Calculated properties

formula  symmetry  system  method  remark  result
CsAgCl$_{3}$  I4/mmm, No. 139  -  r²SCAN+rVV10  -  nearest neighbours (Ag–Cl) 2.44 Å; nearest neighbours (Cs–Cl) 3.60 Å
fluorite-type germanium dioxide  -  -  PBEsol+D3(BJ)  -  density of states within about 0.2 eV of the Fermi level 0.089 states/eV per atom
Ga$_{2}$GeO$_{5}$  Cmcm, No. 63  point defect H$_\text{i}$  HSE06 hybrid DFT  further charges may be stable  transition level above valence band (+1/-1) 4.46 eV; transition level below conduction band (+1/-1) 0.08 eV
stannite Cu$_{2}$BeSnS$_{4}$  -  -  r2SCAN meta-GGA  -  electrons per atom (filled shells, Cu 3d) 9.7; band centre from the valence band top (filled shells, Cu 3d) -1.97 eV; electrons per atom (filled shells, Sn 5s) 1.2; band centre from the valence band top (filled shells, Sn 5s) -9.03 eV; electrons per atom (filled shells, Sn 5p) 1.9; electrons per atom (filled shells, S 3p) 4.7
Ba2SiGeO6  Fm-3m  -  DFT (PBEsol)  doubtful: two programs disagree under PBEsol  lowest optical phonon at the zone centre (negative if imaginary) -105.5 cm⁻¹
Sr$_{3}$Cu$_{2}$RuO$_{9}$  P$\bar{3}$m1, No. 164  -  r2SCAN meta-GGA  -  log moment slope with log volume -0.34; hydrostatic bulk modulus 155 GPa
C5H9N2NaO6  P-1  -  r²SCAN+rVV10  -  elastic constant (C45) -2.2 GPa; elastic constant (C46) 1.7 GPa; elastic constant (C56) -1.2 GPa
Zr$_{4}$Fe$_{4}$Si$_{7}$  I4/mmm, No. 139  (100) surface, top layer Si, then 2 Zr  r2SCAN meta-GGA  -  work function 4.1 eV
MgV$_{6}$O$_{5}$F$_{19}$  P1, No. 1  -  r²SCAN+U+rVV10  -  log moment slope with log volume 0.09; hydrostatic bulk modulus 30.0 GPa
BaZnBiAs  I4/mmm, No. 139  -  r²SCAN+rVV10  -  formation energy -0.8 eV/atom
Y$_{2}$AgGe$_{2}$  P4/mbm, No. 127  -  r2SCAN meta-GGA  -  states at the Fermi level 0.48 per eV per atom
Ta$_{2}$Nb$_{3}$WC$_{4}$  Pm, No. 6  -  DFT (PBEsol)  -  volume 12 Å³/atom
R-3m Sb(0001) on Fm-3m Mg2Ge(111)  -  -  r²SCAN+rVV10 with HSE06 band edges  this method failed a lab check: a barrier's change between two metals on one substrate  electron barrier 0.446 eV; hole barrier -0.0243 eV
Sc$_{2}$Si$_{3}$  Fdd2, No. 43  -  r2SCAN meta-GGA  -  mean phonon frequency (Sc) 217 cm-1; mean phonon frequency (Si) 261 cm-1
Sr$_{2}$GaNbO$_{6}$  I4/m, No. 87  point defect Si$_\text{Ga}$  DD-RSH-CAM  further charges may be stable  transition level above valence band (+1/0) 4.91 eV; transition level below conduction band (+1/0) 1.22 eV
amorphous Sr$_{2}$Y$_{2}$O$_{5}$ deposited on gallium nitride  -  -  dielectric-dependent PBE0  a learned potential made the glass  calculated insulator gap 5.107 eV
InAlTe$_{2}$  I4/mcm, No. 140  -  r²SCAN+SOC  The undoped crystal's own electrons and holes change the coefficient by 10 μV/K or more up to 10¹⁹ per cm³ at 300 K, up to 10¹⁹ at 600 K and up to 10²⁰ at 900 K, and the second set's often at heavier doping and lower temperature too. Those values hang on the gap, and on giving electrons and holes the same relaxation time. r2SCAN usually makes a gap too narrow. HSE06 gives these bands a gap of 0.18 eV  undoped Seebeck coefficient (a, 300 K) 120 μV/K; undoped Seebeck coefficient (a, 600 K) 98 μV/K; undoped Seebeck coefficient (a, 900 K) 79 μV/K; undoped Seebeck coefficient (c, 300 K) -164 μV/K; undoped Seebeck coefficient (c, 600 K) -179 μV/K; undoped Seebeck coefficient (c, 900 K) -184 μV/K
Ca$_{2}$VO$_{4}$Cl  Pbcm, No. 57  evaluated at temperature T = 300 K  r2SCAN meta-GGA  -  frequency below which heat is carried in 100 nm grains (50%) 79 cm-1; frequency below which heat is carried in 100 nm grains (90%) 294 cm-1
Ba$_{2}$PrSbO$_{6}$  R$\bar{3}$, No. 148  -  r2SCAN meta-GGA  -  strongest infrared line 594 cm-1; strongest infrared line's intensity 2145 km/mol; total infrared intensity 8514 km/mol; highest polar longitudinal frequency 693 cm-1
Ca$_{8}$Ga$_{2}$Si  C2/m, No. 12  -  r2SCAN meta-GGA  -  shear modulus 18.4 GPa; Young's modulus 45.2 GPa; Poisson ratio 0.23; density 2.43 g/cm³; hydrostatic bulk modulus 26.5 GPa; universal anisotropy index 1.4
La2IrCuSn4  Amm2  -  r2SCAN meta-GGA  -  reflectance (450 nm) 47 %; reflectance (550 nm) 47 %; reflectance (633 nm) 51 %; reflectance (650 nm) 52 %
HfIr$_{2}$  C2/m, No. 12  -  r2SCAN meta-GGA  -  interband ε2 (3 eV) 22; interband ε2 (5 eV) 14
SrPd2Au10  Fmmm  -  r2SCAN meta-GGA  -  states at the Fermi level per eV per atom of its element (Sr 4d) 0.21; states at the Fermi level per eV per atom of its element (Pd 4d) 0.33; states at the Fermi level per eV per atom of its element (Au 5d) 0.084
thallium bismuth telluride  R$\bar{3}$m, No. 166  point defect Pb$_\text{Bi}$, at the defect's most favorable μ limit  r²SCAN+rVV10 with HSE06 band edges  -  formation energy with Fermi level in mid gap -0.14 eV
Ru2Cu3Al10  P-1  -  r2SCAN meta-GGA  -  density of states within about 0.4 eV of the Fermi level 0.382 states/eV per atom
IrCuAg  P4/nmm, No. 129  -  r2SCAN meta-GGA  -  electrons per atom (filled shells, Ir 5d) 7.9; band centre from the Fermi level (filled shells, Ir 5d) -3.72 eV; electrons per atom (filled shells, Cu 3d) 9.7; band centre from the Fermi level (filled shells, Cu 3d) -2.68 eV; electrons per atom (filled shells, Ag 4d) 9.9; band centre from the Fermi level (filled shells, Ag 4d) -4.99 eV
Sr$_{3}$SnAt$_{2}$  Immm, No. 71  -  r²SCAN+rVV10  -  calculated least direct gap 0.27 eV; calculated band gap with spin-orbit coupling 0.24 eV; calculated least direct gap with spin-orbit coupling 0.24 eV
ZrFeCo$_{2}$  R$\bar{3}$m, No. 166  -  r2SCAN meta-GGA  -  formation energy -0.2 eV/atom
C18H15Cl2N3O2  P-1  -  r²SCAN+rVV10  -  mean Bader basin volume (C) 9.7 Å³; mean Bader basin volume (H) 6.2 Å³; mean Bader basin volume (O) 16.7 Å³; mean Bader basin volume (N) 11.9 Å³; mean Bader basin volume (Cl) 30.5 Å³
Cu$_{2}$MgTiS$_{4}$  I$\bar{4}$2m, No. 121  point defect Nb$_\text{Ti}$, at the defect's most favorable μ limit  r²SCAN with HSE06 band edges  further charges may be stable  formation energy with Fermi level in mid gap 0.93 eV
BaMnCoAs$_{2}$  I$\bar{4}$m2, No. 119  -  r2SCAN meta-GGA  -  states at the Fermi level per eV per atom of its element (Ba 5d) 0.049; states at the Fermi level per eV per atom of its element (Mn 3d) 0.11; states at the Fermi level per eV per atom of its element (Co 3d) 0.24; states at the Fermi level per eV per atom of its element (As 4s) 0.004; states at the Fermi level per eV per atom of its element (As 4p) 0.12
In$_{4}$AsP$_{3}$  Amm2, No. 38  -  r²SCAN+SOC  The undoped crystal's own electrons and holes change the coefficient by 10 μV/K or more up to 10¹⁸ per cm³ at 900 K, and the second set's often at heavier doping and lower temperature too. Those values hang on the gap, and on giving electrons and holes the same relaxation time. r2SCAN usually makes a gap too narrow. HSE06 gives these bands a gap of 1.06 eV  undoped Seebeck coefficient (a, 600 K) -428 μV/K; undoped Seebeck coefficient (a, 900 K) -270 μV/K; undoped Seebeck coefficient (b, 600 K) -499 μV/K; undoped Seebeck coefficient (b, 900 K) -308 μV/K; undoped Seebeck coefficient (c, 600 K) -471 μV/K; undoped Seebeck coefficient (c, 900 K) -293 μV/K